Calculations on ordered AlP0.25As0.5Sb0.25 (#115) (with the lattice vectors of Ga4PAs2Sb) with r2SCAN-L yield a computed band gap of 1.32 eV.
With r2SCAN+rVV10, we obtain for C7H13CoN12 (#2) a hole mass (at 2° from a) of 13 m_e.
With DFT (PBEsol), we obtain for ordered Ga0.25Al0.75As0.75P0.25 (#160) a formation energy of -0.43 eV per atom.
Calculations on NiCuF7 (#15) with r2SCAN meta-GGA yield a magnetic moment of 0.00 μB per atom.
Calculations on Ag2CdSiSe4 (I-42m) with the study of doping limits (r2SCAN, against HSE06's band edges) yield a n-type doping limit below the conduction-band bottom of 0.41 eV and a p-type doping limit above the valence-band top of 0.20 eV.
With r2SCAN+U, we obtain for AmCrBa2O6 (#225) a sizes of spin moments (with spin-orbit coupling, Cr) of 2.46 μB, a sizes of spin moments (with spin-orbit coupling, Am) of 3.64 μB and a net spin moment (with spin-orbit coupling) of 0.86 μB per formula unit.
Calculations on CaBaAsCl (#160) with r2SCAN+rVV10 shifted to the HSE06 gap yield a computed onset above band gap of 0.21 eV, an onset of direct absorption at 10 per μm of 2.42 eV, a direct absorption at 589 nm of 2.1 per μm and an efficiency of an ideal solar cell 0.5 μm thick by direct absorption of 18.3 %.
With r2SCAN meta-GGA, we obtain for LaCN2Br (#11) a field gradient Vzz (La) of -10.0 ×10²¹ V/m², a field gradient's asymmetry (La) of 0.23, a quadrupole coupling size (La) of 49.9 MHz, a highest NQR line (La) of 10.6 MHz, a field gradient Vzz (C) of -4.06 ×10²¹ V/m² and a field gradient's asymmetry (C) of 0.19.